Compound & Symmetry & System & Theory & Remark & Result \\
\hline
Au4Al5Sn3 & P-42m & keeping the Au4Al5Ga3 lattice & PBE & - & density of states N(E) averaged over approximately EF ± 0.4 eV 0.258 states/eV per atom \\
NbMoCN & P3m1 & B_C defect, site fraction 1/9 & PBEsol & - & density of states N(E) averaged over approximately EF ± 0.4 eV 0.338 states/eV per atom \\
SnSi4GeC4 & Cm & - & PBE & - & density of states N(E) averaged over approximately EF ± 0.4 eV 0.099 states/eV per atom; ΔH_mix relative to SnSi4Ge5 (Cm) and SnSi4C5 (Cm) 194.1 meV per atom \\
CaIn2 & Fd-3m & - & PBEsol & - & density of states N(E) averaged over approximately EF ± 0.4 eV 0.483 states/eV per atom \\
face-centered cubic titanium & - & - & PW91 & - & density of states N(E) averaged over approximately EF ± 0.4 eV 1.609 states/eV per atom \\
Pb2Si4CGe5 & P3m1 & - & LDA & - & density of states N(E) averaged over approximately EF ± 0.4 eV 0.378 states/eV per atom \\
MoNbS4 & - & 2D form & LDA & doubtful & density of states N(E) averaged over approximately EF ± 0.4 eV 0.461 states/eV per atom \\
Ni3CdGe4Se8 & Pm & - & PW91 & - & density of states N(E) averaged over approximately EF ± 0.4 eV 0.579 states/eV per atom \\
LuTiN2 & P4/mmm & - & LAK & - & density of states N(E) averaged over approximately EF ± 0.4 eV 0.297 states/eV per atom \\
In4As3N & P-43m & - & PBE+D3(BJ) & doubtful & density of states N(E) averaged over approximately EF ± 0.4 eV 0.117 states/eV per atom \\
MoGeSi & Cmcm & W substituting for Mo, 8.33% W & PBEsol & - & density of states N(E) averaged over approximately EF ± 0.4 eV 0.195 states/eV per atom \\
B2 ScAg & - & - & PBEsol & - & density of states N(E) averaged over approximately EF ± 0.4 eV 1.037 states/eV per atom; Voigt–Reuss–Hill shear modulus 32.51 GPa; aggregate Young's modulus Y (VRH) 87.23 GPa; C11 115.5 GPa; C12 80.01 GPa; C44 48.74 GPa \\
EuNiPdAl9 & P-6m2 & - & PBEsol & - & density of states N(E) averaged over approximately EF ± 0.4 eV 0.557 states/eV per atom; electron spin polarization in an energy window around EF 37.61 %; maximum site-projected spin moment 6.601 Bohr magnetons \\
MoAl5 & P6_322 & - & rSCAN & - & density of states N(E) averaged over approximately EF ± 0.4 eV 0.172 states/eV per atom \\
L12 PtAu3 & Pm-3m & - & PBEsol & doubtful & density of states N(E) averaged over approximately EF ± 0.4 eV 0.439 states/eV per atom \\
TaGaP & P-62m & As_P defect (next to 3 Ga and 6 Ta), 11.1% As-doped & LDA & - & density of states N(E) averaged over approximately EF ± 0.4 eV 0.482 states/eV per atom \\
HfTiSi3Ge & Cm & Mg_Ti defect (site 1 of 2), site fraction 1/4 & r²SCAN & - & density of states N(E) averaged over approximately EF ± 0.4 eV 0.224 states/eV per atom \\
Cd3In & Pm-3m & - & PBEsol & - & density of states N(E) averaged over approximately EF ± 0.4 eV 0.333 states/eV per atom \\
Pb2Ge5Si5 & P3m1 & Bi substituting for Pb (site 2 of 2), 1 in 6 & PBEsol & - & density of states N(E) averaged over approximately EF ± 0.4 eV 0.174 states/eV per atom \\
Cu3Rh & Pm-3m & - & PBE & - & density of states N(E) averaged over approximately EF ± 0.4 eV 0.841 states/eV per atom; largest normal-mode wavenumber at the simulation cell's Brillouin-zone center 238.2 cm-1; ΔE_mix vs. Fm-3m Rh and Fm-3m Cu 50.13 meV per atom \\
AlB2-type hafnium diboride & - & - & TPSS & - & density of states N(E) averaged over approximately EF ± 0.4 eV 0.087 states/eV per atom \\
Sc2CuAg & Fm-3m & - & AM05 & - & density of states N(E) averaged over approximately EF ± 0.4 eV 0.903 states/eV per atom; largest normal-mode wavenumber at the simulation cell's Brillouin-zone center 224.2 cm-1; ΔH_mix relative to ScAg (Pm-3m) and ScCu (Pm-3m) 23.34 meV per atom \\
SnGe4Si & P3m1 & Sn_Ge^0 defect (next to 3 Ge and 1 Sn), 24-atom host supercell & optB86b-vdW & - & density of states N(E) averaged over approximately EF ± 0.4 eV 0.078 states/eV per atom \\
B2 RuTi & Pm-3m & - & PW91 & - & density of states N(E) averaged over approximately EF ± 0.4 eV 0.302 states/eV per atom \\
Ta3Sn & Pm-3n & - & vdW-DF-cx & - & density of states N(E) averaged over approximately EF ± 0.4 eV 1.023 states/eV per atom \\
211 MAX phase vanadium aluminium carbide & - & - & rSCAN & - & density of states N(E) averaged over approximately EF ± 0.4 eV 0.539 states/eV per atom \\
NbSiC2 & P6_3mc & - & PBE & - & density of states N(E) averaged over approximately EF ± 0.4 eV 0.380 states/eV per atom \\
inverse perovskite La3InN & - & - & rSCAN & - & density of states N(E) averaged over approximately EF ± 0.4 eV 0.485 states/eV per atom \\
cubic Laves phase EuPd2 & - & - & r²SCAN & doubtful & density of states N(E) averaged over approximately EF ± 0.4 eV 1.158 states/eV per atom; electron spin polarization in an energy window around EF 69.14 % \\
Ir2Au3 & Immm & - & PBE & - & density of states N(E) averaged over approximately EF ± 0.4 eV 1.141 states/eV per atom \\
ScAg2Al & Fm-3m & - & r2SCAN+rVV10 & - & density of states N(E) averaged over approximately EF ± 0.4 eV 0.352 states/eV per atom \\
TiSb2 & I4/mcm & neutral Ti vacancy, 24-atom cell & r²SCAN & - & density of states N(E) averaged over approximately EF ± 0.4 eV 0.442 states/eV per atom \\